* CoNiTa (space group Imma): hybrid DFT (HSE06) unit-cell volume 149.4 Å³, number of formula units Z 4
* AlBa₃In₂ (space group P2₁/c): DFT (r2SCAN) unit-cell volume (24 atoms) 942.5 Å³
* La₂NiPt (space group Pmc2₁): DFT (PBEsol) unit-cell volume (Z = 2) 184.8 Å³
* BaCaTi2O6 (space group Amm2): DFT (PBEsol) unit-cell volume 241.4 Å³, number of formula units Z 2, volume per atom 12.07 Å³
* GaMg₄Pd (space group I422): DFT (r2SCAN) unit-cell volume (12 atoms) 229.9 Å³
* CSnTi₂ MAX phase: DFT (r2SCAN) unit-cell volume (Z = 2) 119.0 Å³
* S₈Sn₃Ta (space group P3̄m1): rev-vdW-DF2 unit-cell volume (12 atoms) 265.1 Å³
* AuCu5Sn6 (space group P-31m): DFT (PBEsol) unit-cell volume 228.3 Å³, number of formula units Z 1
* GeMoTi (space group R3m): DFT (r2SCAN) unit-cell volume (hexagonal axes, Z = 3) 158.3 Å³
* Na2MgF4 (space group I4/mmm): r²SCAN+rVV10 unit-cell volume 171.2 Å³, number of atoms in the cell 14
* W2ReC3 (space group P-62c): DFT (PBEsol) unit-cell volume (12 atoms) 121.4 Å³
* B₃CsGeO₇ (space group Pna2₁): revPBE+D3 unit-cell volume (Z = 4) 678.7 Å³